Simulation summary

When Er2Sn2O7 (Fd-3m) is calculated with r2SCAN, the one-dimensional rms displacement of Er atoms at 0 K is 0.032 Å, the one-dimensional rms displacement of Sn atoms at 0 K is 0.028 Å and the one-dimensional rms displacement of O atoms at 0 K is 0.054 Å.
We ran DD-RSH-CAM on an O vacancy in monoclinic strontium metaniobate (on the 4e position, fractional coordinates 0.25, 0.14, 0.37) (remark: further charges may be stable) and found that its transition level ε(2+/+) measured from the VBM is 4.92 eV and its transition level ε(2+/+) measured down from the CBM is 0.69 eV.
We ran r2SCAN on LaPd2 (Cmcm) and found that its K0 is 97 GPa.
We ran HSE06 on chalcopyrite zinc silicon arsenide ((110) plane strained biaxially by -3.6%) and found that its volume per atom is 20.5 Å³ per atom.
When tetragonal Mn7SnN2 (#123) is calculated with r2SCAN, the total ms (with SOC) is 2.78 μB per formula unit.
We ran r2SCAN on Hf2ZrO (Pnna) and found that its electric field gradient Vzz at Hf is 6.00 ×10²¹ V/m², its hafnium electric field gradient (EFG) asymmetry parameter is 0.07, its magnitude of the Hf quadrupole coupling constant is 489 MHz, its position of the highest-frequency peak in the hafnium NQR spectrum is 105 MHz, its electric field gradient Vzz at Zr is -3.80 ×10²¹ V/m² and its zirconium electric field gradient (EFG) asymmetry parameter is 0.98.
We ran r2SCAN on the (110) surface plane of cubic SrCu3Ru4O12 (#204) (2 O termination above O and, on the other side, 2 O termination above Cu2Ru2O2) and found that its surface energy γ̄ (mean of top and bottom surfaces) is 1.48 J m-2 and its average isotropic surface stress (positive = tensile) is 1.1 N/m.
We ran r2SCAN on orthorhombic CsH2As (#38) and found that its direction-averaged optical dielectric constant is 3.717 and its static refractive index n(0) averaged over directions is 1.928.
When tetragonal Sr3Ge2O7 (#139) (+3% axial strain along [110] at fixed cross-section) is calculated with HSE06, the calculated VBM–CBM gap is 2.99 eV.
We ran r2SCAN on monoclinic ordered Ba0.2Sr0.8O (#12) and found that its electron effective mass along [010] is 0.43 m_0, its me* (22° from [100]) is 0.49 m_0 and its effective mass of electrons at an angle of 22° to the normal of the ab plane is 0.80 m_0.
When orthorhombic Ca3Rh6Sn5 (#59) is calculated with r2SCAN, the ΔEf is -0.64 eV/atom.
We ran RPA@r2SCAN on CuAu-ordered In0.5Ga0.5P (#115) and found that its ΔEf is -0.39 eV/atom.
We ran r2SCAN on the (110) surface plane of orthorhombic BeGeAsP (#24) (As termination above BeGe, from the bulk band edges) and found that its surface ionisation energy is 5.29 eV.
We ran r2SCAN+U on orthorhombic Fe2CrO5 (#63) and found that its largest local spin moment inside an integration sphere is 3.88 μ_B and its energy of the lowest competing magnetic order relative to the lowest altermagnetic order is -71 meV per magnetic atom.
When LaCrO3 (R-3c) (at 300 K) is calculated with r2SCAN+U, the 50% thermal conductivity accumulation frequency is 115 cm-1 and the 90% thermal conductivity accumulation frequency is 365 cm-1.
We ran r2SCAN+rVV10 on Hf2PNS (P3m1) and found that its ΔEf is -1.71 eV/atom.